{"formula": "Lu2Pt2O7", "sg": "Fd-3m", "xc": "DFT (r2SCAN)", "cell volume (Z = 8) [Å³]": 1033}